Within PBEsol+DMFT, AgRhTi4 in P4/mmm, No. 123 is found to have an electronic specific heat coefficient Cel/T of 9.660 mJ/(mol K²).
Within PBEsol+DMFT, the (10-10) surface of Sc6RuGa2 in P-62m (6.6 Å film) is found to have an electronic specific heat coefficient Cel/T of 28.971 mJ/(mol K²).
Within PBEsol+DMFT, BaMo2O4 in Cmcm is found to have an electronic specific heat coefficient Cel/T of 6.398 mJ/(mol K²).
S4VW in Cm, No. 8 was studied in PBEsol+DMFT, where its electronic specific heat coefficient Cel/T equals 7.440 mJ/(mol K²).
Ni6BSn2 in Fm-3m was studied in PBEsol+DMFT, where its electronic specific heat coefficient Cel/T equals 14.814 mJ/(mol K²).
Within PBEsol+DMFT, AgPdV2 in P4/mmm, No. 123 is found to have an electronic specific heat coefficient Cel/T of 19.400 mJ/(mol K²).
AlPd7 in Fm-3m, No. 225 was studied in PBEsol+DMFT, where its electronic specific heat coefficient Cel/T equals 23.848 mJ/(mol K²).
Within PBEsol+DMFT, a (110)-oriented Ag3Ti2 surface in P4/nmm, No. 129 (d_slab = 4.7 Å) is found to have an electronic specific heat coefficient Cel/T of 37.370 mJ/(mol K²).
Co3Ir3MoTi in P-4m2, No. 115 was studied in PBEsol+DMFT, where its electronic specific heat coefficient Cel/T equals 15.328 mJ/(mol K²).
Within PBEsol+DMFT, Mo2NbSe4Te2 in P-6m2, No. 187 is found to have an electronic specific heat coefficient Cel/T of 23.040 mJ/(mol K²).
Within PBEsol+DMFT, Ni3Sn4 in C2/m is found to have an electronic specific heat coefficient Cel/T of 7.014 mJ/(mol K²).
Bi2CuNi in P-3m1, No. 164 was studied in PBEsol+DMFT, where its electronic specific heat coefficient Cel/T equals 4.624 mJ/(mol K²).
AlMn2W in P4/mmm, No. 123 was studied in PBEsol+DMFT, where its electronic specific heat coefficient Cel/T equals 13.860 mJ/(mol K²).
Al3CuNiPt in Pmm2, No. 25 was studied in PBEsol+DMFT, where its electronic specific heat coefficient Cel/T equals 8.448 mJ/(mol K²).
B2 AlRu was studied in PBEsol+DMFT, where its electronic specific heat coefficient Cel/T equals 4.690 mJ/(mol K²).
Within PBEsol+DMFT, Co3Ni3V2 in Pmmm, No. 47 is found to have an electronic specific heat coefficient Cel/T of 25.896 mJ/(mol K²).